formula & space group & method & result \\
\hline
Pt1 Rh2 V1 & Amm2, no. 38 & r2SCAN & unit cell volume 220.8 Å³; number of formula units Z 4 \\
B1 P3 Ta8 & P422, no. 89 & SevenNet-l3i5 (machine-learned potential) & volume of the unit cell (12 atoms) 182.7 Å³ \\
Ga1 Mn2 Na1 O4 & Pmn21, no. 31 & r2SCAN & cell volume V 209.4 Å³; number of atoms in the cell 16 \\
B1 Pt5 Sc1 & P4/mmm, no. 123 & r2SCAN & volume of the unit cell 101.7 Å³; number of atoms in the cell 7; volume per atom 14.53 Å³ \\
rutile chromium(IV) oxide & - & PBEsol & unit-cell volume 55.86 Å³; number of atoms in the cell 6 \\
Mn1 O6 Sr2 Ti1 & Fm-3m, no. 225 & r2SCAN & unit-cell volume (Z = 4) 454.8 Å³ \\
Cu3Au-type Pt3Mg & - & LDA & unit cell volume 58.44 Å³; number of atoms in the cell 4 \\
Bi1 Sb1 Se1 Te2 & P2/m, no. 10 & rVV10 & unit-cell volume 331.4 Å³; number of formula units Z 2; volume per atom 33.14 Å³ \\